First-principles data

| formula | symmetry | method | CBM effective mass [m_e] |
|---|---|---|---|
| LiAlSn2O6 | R3 | r²SCAN | 0.34 |
| BaSi(BO3)2 | R-3 | r²SCAN | 1.20 |